[r2SCAN+rVV10] Ni₂AsTe₂ (space group P6₃/mmc, no. 194): CIE 1976 lightness = 82, a* (CIELAB colour) = -5, b* (CIELAB color) = 7, CIELAB chroma C* = 8
[r2SCAN + spin-orbit coupling] K₂PtTe₃O₁₂ (space group R3̄m, no. 166): magnitude of the valence-band spin splitting = 0.00 meV, linear-in-k valence-band spin-splitting parameter = 0.00 eV Å, conduction band spin-splitting energy = 0.00 meV, SOC-induced spin-splitting parameter α (conduction band) = 0.00 eV Å
[r2SCAN + spin-orbit coupling] PrBi₂O₄Br (space group P4/mmm, no. 123): ratio of a-axis electrical conductivity to relaxation time at 900 K without doping = 0.0012 ×10¹⁸ per Ω m s, intrinsic electrical conductivity in the c direction divided by the relaxation time at 900 K = 0.00054 ×10¹⁸ per Ω m s
[r²SCAN] Ag4CaSb2 (space group R-3m): frequency of the lowest Γ-point optical mode (negative values denote imaginary frequencies) = 45.54 1/cm
[r²SCAN] In₂TiTa₂S₆ (space group C2/m, no. 12): free-carrier plasma frequency = 2.37 eV, Fermi-surface rms average of v_F = 3.84 ×10⁵ m/s, bulk resistivity × electron mean free path = 36.4 ×10⁻¹⁶ Ω m², lowest free-carrier plasma energy = 1.62 eV, largest principal plasma frequency = 3.34 eV, best-axis ρλ = 21.1 ×10⁻¹⁶ Ω m²
[r²SCAN] Ti₂MnCo₅B₂ (space group P4/mbm, no. 127): Ti 3d partial density of states at the Fermi level per eV per Ti atom = 0.52, Mn 3d partial density of states at the Fermi level per eV per Mn atom = 0.13, Co 3d partial density of states at the Fermi level per eV per Co atom = 0.28, B 2p partial density of states at the Fermi level per eV per B atom = 0.085
[Boltzmann equation in r2SCAN] Na₂ZnPbSn₄ (space group P1, no. 1): mean relative spectral width of the phonon modes at room temperature from Boltzmann transport theory at the r²SCAN level = 20.80 %
[r²SCAN] KCd2Zn2P3 (space group R-3m): modulus of elasticity in shear = 29.9 GPa, E = 75.1 GPa, lateral contraction ratio ν = 0.26, mass density = 4.51 g cm⁻³, bulk modulus (K) = 49.2 GPa, universal elastic anisotropy (A_U) = 0.99